Simulation summary

Formula	Space group	Functional	Result
LiSc3Ru2	P4/mmm	r²SCAN	unit-cell volume (Z = 1) 112.6 Å³
RuNi	Cmmm	GGA-PBE	conventional cell volume 51.03 Å³; number of atoms in the cell 4
VMo2PtS8 (vanadium molybdenum platinum sulfide)	P2/m	r2SCAN+rVV10	unit cell volume 218.7 Å³; number of formula units Z 1; volume per atom 18.23 Å³
MnV2WO8 (manganese vanadium tungsten oxide)	Cmmm	SevenNet-l3i5 (machine-learned potential)	unit cell volume 268.3 Å³; number of atoms in the cell 24
Hg-Pd-Ag compound HgPd2Ag	Fm-3m	GGA-PBEsol	conventional cell volume (Z = 4) 259.8 Å³; volume per atom 16.24 Å³
LiBH4	Ama2	r²SCAN	conventional cell volume (24 atoms) 200.2 Å³
NaAlGeO4	I-4	r²SCAN	cell volume (Z = 2) 195.2 Å³
LaIrIn2	Cmcm	optB88-vdW	cell volume V (Z = 4) 379.8 Å³; volume per atom 23.74 Å³
Bi2Ga2AlN5	I-4m2	r²SCAN	volume of the conventional unit cell 287.9 Å³; number of formula units Z 2; volume per atom 14.39 Å³
ordered Na0.5Li0.5Pd3	C2/m	GGA-PBEsol	unit cell volume 234.3 Å³; number of atoms in the cell 16
Al4As2S3	Pca21	r2SCAN+rVV10	unit cell volume 1609 Å³; number of atoms in the cell 72
PbCd2SeTe2	Imm2	r²SCAN	unit cell volume 441.4 Å³; number of formula units Z 2; volume per atom 36.78 Å³
Sc-Ta-Pt compound Sc2TaPt3	Immm	r²SCAN	unit cell volume 218.3 Å³; number of formula units Z 2
SnZrTi2O8	Pmm2	rigid-ion Morse (force field)	unit cell volume (Z = 1) 140.1 Å³
Sr-Ag-Sn compound SrAg2Sn2	I4/mmm	r2SCAN+rVV10	unit cell volume 252.0 Å³; number of formula units Z 2
Zr3NbN4 (zirconium niobium nitride)	Pm-3m	r²SCAN	cell volume (Z = 1) 93.73 Å³